DFT results

Crystal; Symmetry; Theory; Fermi-level DOS including spin-orbit effects [per eV per atom]; SOC-corrected cohesive energy [eV per atom]
monoclinic Hf5S8; C2/m; r²SCAN; 0.31; 5.86